Calculated properties

compound	symmetry	case	theory	result
molysite (FeCl3)	-	at 600 K	r2SCAN+U+rVV10	frequency at which the normalised accumulated lattice thermal conductivity for 100 nm crystallites reaches 50% 53 cm⁻¹; frequency at which the normalised accumulated lattice thermal conductivity for 100 nm crystallites reaches 90% 139 cm⁻¹
Zn2Si2As3P	C2, #5	at 600 K	DFT (r2SCAN)	frequency at which the normalised accumulated lattice thermal conductivity for 100 nm crystallites reaches 50% 65 cm⁻¹; frequency at which the normalised accumulated lattice thermal conductivity for 100 nm crystallites reaches 90% 146 cm⁻¹
RhCoNiO4	P4122, #91	at 300 K	r2SCAN+U	frequency at which the normalised accumulated lattice thermal conductivity for 100 nm crystallites reaches 50% 89 cm⁻¹; frequency at which the normalised accumulated lattice thermal conductivity for 100 nm crystallites reaches 90% 200 cm⁻¹
CaLi2SiO4	I-42m, #121	at 600 K	DFT (r2SCAN)	frequency at which the normalised accumulated lattice thermal conductivity for 100 nm crystallites reaches 50% 133 cm⁻¹; frequency at which the normalised accumulated lattice thermal conductivity for 100 nm crystallites reaches 90% 426 cm⁻¹
Y2SiCl2	P-3m1, #164	at 300 K	r2SCAN+rVV10	frequency at which the normalised accumulated lattice thermal conductivity for 100 nm crystallites reaches 50% 82 cm⁻¹; frequency at which the normalised accumulated lattice thermal conductivity for 100 nm crystallites reaches 90% 169 cm⁻¹
KPuO5C	P63/mmc, #194	at 300 K	DFT (r2SCAN)	frequency at which the normalised accumulated lattice thermal conductivity for 100 nm crystallites reaches 50% 65 cm⁻¹; frequency at which the normalised accumulated lattice thermal conductivity for 100 nm crystallites reaches 90% 262 cm⁻¹
NaCl-type SrSe	-	at 600 K	r2SCAN+rVV10	frequency at which the normalised accumulated lattice thermal conductivity for 100 nm crystallites reaches 50% 85 cm⁻¹; frequency at which the normalised accumulated lattice thermal conductivity for 100 nm crystallites reaches 90% 133 cm⁻¹
WNd2O6	P212121, #19	at 300 K	DFT (r2SCAN)	frequency at which the normalised accumulated lattice thermal conductivity for 100 nm crystallites reaches 50% 48 cm⁻¹; frequency at which the normalised accumulated lattice thermal conductivity for 100 nm crystallites reaches 90% 137 cm⁻¹
Rb4ThO4	C2/m	at 300 K	DFT (r2SCAN)	frequency at which the normalised accumulated lattice thermal conductivity for 100 nm crystallites reaches 50% 48 cm⁻¹; frequency at which the normalised accumulated lattice thermal conductivity for 100 nm crystallites reaches 90% 244 cm⁻¹
ZnCdTe2	P3m1, #156	at 300 K	r2SCAN+rVV10	frequency at which the normalised accumulated lattice thermal conductivity for 100 nm crystallites reaches 50% 42 cm⁻¹; frequency at which the normalised accumulated lattice thermal conductivity for 100 nm crystallites reaches 90% 90 cm⁻¹
RbLi2Ga2(BO3)3	P2/c	at 600 K	DFT (r2SCAN)	frequency at which the normalised accumulated lattice thermal conductivity for 100 nm crystallites reaches 90% 262 cm⁻¹
LaHO	P4/nmm, #129	at 300 K	DFT (r2SCAN)	frequency at which the normalised accumulated lattice thermal conductivity for 100 nm crystallites reaches 50% 73 cm⁻¹; frequency at which the normalised accumulated lattice thermal conductivity for 100 nm crystallites reaches 90% 137 cm⁻¹
Ga4CdAs4S	R3m, #160	at 600 K	DFT (r2SCAN)	frequency at which the normalised accumulated lattice thermal conductivity for 100 nm crystallites reaches 50% 77 cm⁻¹; frequency at which the normalised accumulated lattice thermal conductivity for 100 nm crystallites reaches 90% 143 cm⁻¹
Pt3CoO6	Cmmm, #65	at 600 K	r2SCAN+U	frequency at which the normalised accumulated lattice thermal conductivity for 100 nm crystallites reaches 50% 105 cm⁻¹; frequency at which the normalised accumulated lattice thermal conductivity for 100 nm crystallites reaches 90% 347 cm⁻¹
MnMg3N4	Pmn21, #31	at 300 K	DFT (r2SCAN)	frequency at which the normalised accumulated lattice thermal conductivity for 100 nm crystallites reaches 50% 132 cm⁻¹; frequency at which the normalised accumulated lattice thermal conductivity for 100 nm crystallites reaches 90% 267 cm⁻¹
CdLi2SiS4	Pmn21, #31	at 600 K	DFT (r2SCAN)	frequency at which the normalised accumulated lattice thermal conductivity for 100 nm crystallites reaches 50% 42 cm⁻¹; frequency at which the normalised accumulated lattice thermal conductivity for 100 nm crystallites reaches 90% 143 cm⁻¹
SrLi4N2	I41/amd, #141	at 600 K	DFT (r2SCAN)	frequency at which the normalised accumulated lattice thermal conductivity for 100 nm crystallites reaches 50% 159 cm⁻¹; frequency at which the normalised accumulated lattice thermal conductivity for 100 nm crystallites reaches 90% 438 cm⁻¹
CaSr2S3	P-3m1, #164	at 600 K	r2SCAN+rVV10	frequency at which the normalised accumulated lattice thermal conductivity for 100 nm crystallites reaches 50% 86 cm⁻¹; frequency at which the normalised accumulated lattice thermal conductivity for 100 nm crystallites reaches 90% 179 cm⁻¹
Ca6P3N	R-3, #148	at 300 K	r2SCAN+rVV10	frequency at which the normalised accumulated lattice thermal conductivity for 100 nm crystallites reaches 50% 62 cm⁻¹; frequency at which the normalised accumulated lattice thermal conductivity for 100 nm crystallites reaches 90% 167 cm⁻¹
Fe5O8	C2/m, #12	at 600 K	r2SCAN+U	frequency at which the normalised accumulated lattice thermal conductivity for 100 nm crystallites reaches 50% 87 cm⁻¹; frequency at which the normalised accumulated lattice thermal conductivity for 100 nm crystallites reaches 90% 305 cm⁻¹
Mg2BaSe3	Immm, #71	at 600 K	r2SCAN+rVV10	frequency at which the normalised accumulated lattice thermal conductivity for 100 nm crystallites reaches 50% 73 cm⁻¹; frequency at which the normalised accumulated lattice thermal conductivity for 100 nm crystallites reaches 90% 206 cm⁻¹
VMgF4	Cmmm, #65	at 600 K	r2SCAN+U	frequency at which the normalised accumulated lattice thermal conductivity for 100 nm crystallites reaches 50% 138 cm⁻¹; frequency at which the normalised accumulated lattice thermal conductivity for 100 nm crystallites reaches 90% 298 cm⁻¹
InCdAgS3	Cm, #8	at 300 K	r2SCAN+rVV10	frequency at which the normalised accumulated lattice thermal conductivity for 100 nm crystallites reaches 50% 46 cm⁻¹; frequency at which the normalised accumulated lattice thermal conductivity for 100 nm crystallites reaches 90% 116 cm⁻¹
Ga4MnMgSe8	P-4, #81	at 600 K	r2SCAN+rVV10	frequency at which the normalised accumulated lattice thermal conductivity for 100 nm crystallites reaches 50% 42 cm⁻¹; frequency at which the normalised accumulated lattice thermal conductivity for 100 nm crystallites reaches 90% 89 cm⁻¹